Simulation summary

Calculations on Cl6 Mn1 Rb2 (No. 225) with r²SCAN+U+rVV10 yield a field gradient's asymmetry (Cl) of 0.00, a quadrupole coupling size (Cl) of 38.3 MHz and a highest NQR line (Cl) of 19.2 MHz.
With r2SCAN meta-GGA, we obtain for Ag3 F12 K1 Na4 (No. 204) a field gradient's asymmetry (Ag) of 0.33, a field gradient Vzz (F) of 13.8 ×10²¹ V/m² and a field gradient's asymmetry (F) of 0.05.
With r²SCAN+rVV10, we obtain for Al1 As4 In3 (No. 215) a field gradient's asymmetry (As) of 0.00, a quadrupole coupling size (As) of 15.8 MHz and a highest NQR line (As) of 7.91 MHz.
With r2SCAN meta-GGA, we obtain for C6 Cs2 N6 Os1 Zn1 (No. 225) a field gradient's asymmetry (N) of 0.00, a quadrupole coupling size (N) of 2.80 MHz and a highest NQR line (N) of 2.10 MHz.
Calculations on A-site-ordered perovskite YCu3Mn4O12 with r²SCAN+U yield a field gradient's asymmetry (Mn) of 0.00, a quadrupole coupling size (Mn) of 9.78 MHz, a highest NQR line (Mn) of 2.93 MHz, a field gradient Vzz (O) of -8.13 ×10²¹ V/m², a field gradient's asymmetry (O) of 0.80 and a quadrupole coupling size (O) of 5.03 MHz.
Calculations on MoNiRhPt (I-4m2) with r2SCAN meta-GGA yield a field gradient's asymmetry (Mo) of 0.00, a field gradient Vzz (Ni) of -3.17 ×10²¹ V/m² and a field gradient's asymmetry (Ni) of 0.00.
With r2SCAN meta-GGA, we obtain for hcp lanthanum metal a field gradient's asymmetry (La) of 0.00.
Calculations on F10 Hg4 Pb1 (No. 87) with r2SCAN meta-GGA yield a field gradient's asymmetry (Pb) of 0.00.
With r2SCAN meta-GGA, we obtain for WCrRuPt (Pmmm) a field gradient's asymmetry (W) of 0.67, a field gradient Vzz (Cr) of -0.93 ×10²¹ V/m², a field gradient's asymmetry (Cr) of 0.04, a quadrupole coupling size (Cr) of 3.37 MHz and a highest NQR line (Cr) of 1.69 MHz.
With r2SCAN meta-GGA, we obtain for B2 Pt13 (No. 2) a field gradient's asymmetry (B) of 0.82, a quadrupole coupling size (B) of 0.506 MHz and a highest NQR line (B) of 0.280 MHz.
Calculations on BaCaPtAl (R3m) with r²SCAN+rVV10 yield a field gradient's asymmetry (Al) of 0.00.